1. germanium disulfide (space group Pnnm, orthorhombic): r2SCANh calculated VBM–CBM gap 0.79 eV; vs measured: GeS2 (phase not stated): band gap = 3.4 eV
2. iodide of Millon's base (Hg₂NI): DSH+SOC calculated VBM–CBM gap 1.86 eV
3. BaAg₂GeS₄ (space group I4̄2m, tetragonal): r2SCAN+rVV10 calculated VBM–CBM gap 0.99 eV; vs measured: band gap = 2.02 eV (tetragonal)
4. cubic antiperovskite Ca₃SbN: GW (G0W0 from r2SCAN) calculated VBM–CBM gap 1.49 eV
5. SrSn₃Ti₄O₁₂ (space group Amm2, orthorhombic), uniaxial strain ε = -0.5% along [010]: AM05 calculated VBM–CBM gap 1.26 eV
6. zirconium ditelluride (space group C2/m, monoclinic): DFT-HSE06 calculated VBM–CBM gap 0.00 eV
7. BaGa₂Te₂Se₂ (space group Cccm, orthorhombic): DFT-HSE06 calculated VBM–CBM gap 1.84 eV
8. C₁₄H₁₀Cl₂N₄ (space group C2/c, monoclinic): DFT-HSE06 calculated VBM–CBM gap 3.49 eV
9. bismuth selenoiodide (space group P6₃mc, hexagonal): HSE06+D3 calculated VBM–CBM gap 2.14 eV; vs measured: BiSeI (Pnma): optical gap = 1.3 eV (light polarised E parallel to c)
10. silicon tetrafluoride (space group I4̄3m, cubic), under 4 GPa: DD-r2SCANH calculated VBM–CBM gap 15.12 eV
11. C₁₈H₁₄N₂O₂Te₂ (space group P2₁/c, monoclinic): HSE06+D3(BJ) calculated VBM–CBM gap 2.34 eV
12. Ta₄VMo (space group I4/mmm, tetragonal): DFT-HSE06 calculated VBM–CBM gap 0.00 eV
13. SrPuIrO₆ (space group P3̄1c, trigonal): r2SCAN+U calculated VBM–CBM gap 0.44 eV
14. Y₆UO₁₂ (space group R3̄, rhombohedral): DD-r2SCANH with spin-orbit coupling calculated VBM–CBM gap 4.50 eV
15. Cs₂Te₅ (space group C2/m, monoclinic): HSE12s calculated VBM–CBM gap 1.21 eV
16. Y₂Zn₇Ga (space group P4̄m2, tetragonal): DFT-r2SCAN calculated VBM–CBM gap 0.00 eV